DFT results

ordered BeHg0.5Zn0.5Te2 [P3m1] by PBEsol (remark: doubtful) -> one-third of the trace of the high-frequency dielectric tensor 9.309, directionally averaged long-wavelength refractive index 3.051
CrMn2Fe [P4/mmm] by r2SCAN -> G 95.8 GPa, Young's modulus of elasticity 222 GPa, negative ratio of transverse to axial strain 0.16, ρ 7.26 g cm⁻³, bulk modulus (K) 107 GPa, AU 0.60
TlZn(SO4)Cl [P21/c] by r2SCAN -> vibrational Helmholtz free energy at 50 K 69 meV atom⁻¹, vibrational Helmholtz free energy at 100 K 64 meV atom⁻¹, vibrational Helmholtz free energy at 200 K 46 meV atom⁻¹, vibrational Helmholtz free energy at 298 K 20 meV atom⁻¹, vibrational Helmholtz free energy at 600 K -96 meV atom⁻¹, vibrational Helmholtz free energy at 1000 K -302 meV atom⁻¹
Cs4KMg3F12 [Im-3m] by r2SCAN -> mean Bader basin volume V_Bader of Cs 30.3 Å3, mean Bader basin volume V_Bader of K 16.4 Å3, mean Bader basin volume V_Bader of Mg 4.9 Å3, mean Bader basin volume V_Bader of F 15.0 Å3
Sr2Ni3CuGe4 [P-4m2] by r2SCAN -> hyperbolic bandwidth 0.00 eV, average interband contribution to Im(ε) in the 800–2500 nm range 36
ordered LaRu2Si1.5Ge0.5N [Amm2] by PBEsol -> atomic volume 16 Å³ per atom
interface between a-Al0.6P0.4O1.38N0.35 and GaN by r2SCAN (remark: a learned potential made the glass) -> insulator density 2.523 g cm⁻³, ε∞ of the gate dielectric 2.516
PtAgCuAl [Pmmm], +1.6% biaxial strain parallel to (001) by PBEsol -> calculated VBM–CBM gap 0.0 eV
Ge2ON2 [Cmc21], oxygen vacancy (V(O)) by HSE06 -> transition level ε(2+/0) measured from the VBM 1.18 eV, transition level ε(2+/0) measured down from the CBM 3.25 eV
EuNi2As2 [P4/nmm], (100)-oriented surface by RPBE -> ΔE_O (RPBE) -0.52 eV, *CO adsorption energy ΔE from RPBE -1.31 eV, E_ads(O) − E_ads(CO) (RPBE) 0.80 eV
Pd7CuAu4 [P-1] by r2SCAN -> net spin magnetisation including spin-orbit coupling 0.00 μB per formula unit
ScHf2ZrN5 [Cmcm], (001)-oriented surface by r2SCAN -> γ_surf 1.8 J m⁻²
NaInSeTe [I212121] by PBEsol -> lowest optical-branch frequency at the BZ center (negative for an imaginary mode) 31.97 1/cm, one-third of the trace of the high-frequency dielectric tensor 6.066, directionally averaged long-wavelength refractive index 2.463
BaSm2Te4 [Pnma] by r2SCAN+rVV10 -> elastic stiffness constant C44 26.1 GPa, elastic stiffness constant C55 15.1 GPa, elastic stiffness constant C66 21.6 GPa
Sr2Ag3Sn2 [C2/m] by r2SCAN -> D(EF) with spin-orbit interaction 0.24 per eV per atom
AgHg2AlSe4 [I-42m], Se 3d core electrons, reference: 2H-NbSe2, in space group 194 by r2SCAN -> VBM-referenced binding energy (BE) 53.44 eV, XPS chemical shift 0.34 eV, initial-state core-level shift -0.11 eV, final-state screening contribution to the chemical shift 0.45 eV
NiBi3 [Pnma], dilute-limit Au incorporation by r2SCAN+rVV10 (remark: it replaces Bi) -> ΔH_sol at saturation 0.23 eV, misfit volume ΔV -5.4 Å³ per solute atom
Ba2SrV2O8 [R3m] by r2SCAN (remark: has imaginary modes) -> optical permittivity ε_opt 3.66, refr. index 1.91, birefringence Δn 0.007, R (below Eg) 0.098, electronic part of the polarisability (αel) 22.2 Å³ per formula unit, maximum polar LO phonon wavenumber 935 1/cm
In2Se3 [P-3m1] by r2SCAN+rVV10 (remark: has imaginary modes; may be too low, without LO-TO splitting) -> phonon cut-off frequency ν_max 211 1/cm
ordered ZnPbAs0.5PSb0.5 [C2] by r2SCAN+rVV10 -> atomic volume 26 Å³ per atom
Ag3Au13 [Amm2] by r2SCAN -> ωp 7.89 eV, RMS Fermi velocity 12.5 ×10⁵ m/s, bulk resistivity × electron mean free path 10.2 ×10⁻¹⁶ Ω m², lowest plasma frequency ωp 7.70 eV, largest principal plasma frequency 8.04 eV, ρλ along the most favorable axis 9.83 ×10⁻¹⁶ Ω m²
KTcCl6 [R-3m] by LDA -> N(E) within ~0.2 eV of EF 1.332 states/eV per atom
CmZnPO [R-3m] by r2SCAN shifted to the HSE06 gap -> n∞ 2.87, optical permittivity ε_opt 8.22, RI at 589 nm 3.16, long-wavelength Δn 0.056, birefringence Δn at 589 nm 0.105, direct absorption onset at α = 1 μm⁻¹ 2.51 eV
ScHI2 [R3m] by rVV10 -> atomic volume 24 Å³ per atom